First-principles data

C<sub>12</sub>H<sub>8</sub>BrCuN<sub>2</sub> (P-1, no. 2) by r²SCAN+rVV10 => stiffness matrix element C<sub>11</sub> 19.2 GPa, stiffness matrix element C<sub>12</sub> 6.0 GPa, stiffness matrix element C<sub>13</sub> 10.6 GPa, stiffness matrix element C<sub>22</sub> 14.5 GPa, stiffness matrix element C<sub>23</sub> 5.7 GPa, stiffness matrix element C<sub>33</sub> 25.5 GPa
Tb4MgIr (F-43m) by r²SCAN => stiffness matrix element C<sub>11</sub> 97.7 GPa, stiffness matrix element C<sub>12</sub> 41.3 GPa, stiffness matrix element C<sub>44</sub> 25.3 GPa
LiGa(NH2)4 (P21) by r²SCAN+rVV10 => stiffness matrix element C<sub>44</sub> 11.5 GPa, stiffness matrix element C<sub>55</sub> 7.1 GPa, stiffness matrix element C<sub>66</sub> 12.6 GPa, stiffness matrix element C<sub>15</sub> 4.9 GPa, stiffness matrix element C<sub>25</sub> -0.3 GPa, stiffness matrix element C<sub>35</sub> -0.7 GPa
ordered BaGe<sub>0.5</sub>Si<sub>1.5</sub>O<sub>5</sub> (P2<sub>1</sub>, no. 4) by r²SCAN => stiffness matrix element C<sub>11</sub> 78.2 GPa, stiffness matrix element C<sub>12</sub> 38.5 GPa, stiffness matrix element C<sub>13</sub> 21.2 GPa, stiffness matrix element C<sub>22</sub> 99.7 GPa, stiffness matrix element C<sub>23</sub> 35.5 GPa, stiffness matrix element C<sub>33</sub> 137 GPa
YInTe<sub>2</sub> (R3m, no. 160) by r²SCAN+rVV10 => stiffness matrix element C<sub>11</sub> 53.7 GPa, stiffness matrix element C<sub>12</sub> 19.7 GPa, stiffness matrix element C<sub>13</sub> 22.1 GPa, stiffness matrix element C<sub>33</sub> 66.1 GPa, stiffness matrix element C<sub>44</sub> 20.1 GPa, stiffness matrix element C<sub>14</sub> -2.7 GPa
Yb<sub>2</sub>WO<sub>6</sub> (P2/c, no. 13) by r²SCAN => stiffness matrix element C<sub>44</sub> 85.3 GPa, stiffness matrix element C<sub>55</sub> 95.9 GPa, stiffness matrix element C<sub>66</sub> 61.4 GPa, stiffness matrix element C<sub>15</sub> -9.1 GPa, stiffness matrix element C<sub>25</sub> -7.6 GPa, stiffness matrix element C<sub>35</sub> -26.2 GPa
Cu<sub>2</sub>ZnSiTe<sub>2</sub>Se<sub>2</sub> (C2, no. 5) by r²SCAN => stiffness matrix element C<sub>44</sub> 39.5 GPa, stiffness matrix element C<sub>55</sub> 27.3 GPa, stiffness matrix element C<sub>66</sub> 40.5 GPa, stiffness matrix element C<sub>15</sub> -11.3 GPa, stiffness matrix element C<sub>25</sub> 1.0 GPa, stiffness matrix element C<sub>35</sub> 10.5 GPa
Ca<sub>2</sub>BiO<sub>2</sub>(AsO<sub>4</sub>) (Cmc2<sub>1</sub>, no. 36) by r²SCAN => stiffness matrix element C<sub>11</sub> 137 GPa, stiffness matrix element C<sub>12</sub> 28.8 GPa, stiffness matrix element C<sub>13</sub> 54.1 GPa, stiffness matrix element C<sub>22</sub> 88.9 GPa, stiffness matrix element C<sub>23</sub> 53.4 GPa, stiffness matrix element C<sub>33</sub> 185 GPa
Zr<sub>6</sub>AuZn<sub>5</sub> (Immm, no. 71) by r²SCAN => stiffness matrix element C<sub>11</sub> 189 GPa, stiffness matrix element C<sub>12</sub> 104 GPa, stiffness matrix element C<sub>13</sub> 61.8 GPa, stiffness matrix element C<sub>22</sub> 142 GPa, stiffness matrix element C<sub>23</sub> 105 GPa, stiffness matrix element C<sub>33</sub> 188 GPa
Y<sub>2</sub>ScAl (Imm2, no. 44) by r²SCAN => stiffness matrix element C<sub>11</sub> 89.1 GPa, stiffness matrix element C<sub>12</sub> 43.7 GPa, stiffness matrix element C<sub>13</sub> 36.3 GPa, stiffness matrix element C<sub>22</sub> 106 GPa, stiffness matrix element C<sub>23</sub> 11.6 GPa, stiffness matrix element C<sub>33</sub> 115 GPa
PdO<sub>2</sub> (P-3m1, no. 164) by r²SCAN+rVV10 => stiffness matrix element C<sub>11</sub> 348 GPa, stiffness matrix element C<sub>12</sub> 94.3 GPa, stiffness matrix element C<sub>13</sub> 37.3 GPa, stiffness matrix element C<sub>33</sub> 51.1 GPa, stiffness matrix element C<sub>44</sub> 24.1 GPa, stiffness matrix element C<sub>14</sub> -17.5 GPa
Sr<sub>3</sub>Ni<sub>4</sub>Al<sub>2</sub> (C2/m, no. 12) by r²SCAN => stiffness matrix element C<sub>44</sub> 31.4 GPa, stiffness matrix element C<sub>55</sub> 17.0 GPa, stiffness matrix element C<sub>66</sub> 19.3 GPa, stiffness matrix element C<sub>15</sub> -8.8 GPa, stiffness matrix element C<sub>25</sub> 1.1 GPa, stiffness matrix element C<sub>35</sub> -4.4 GPa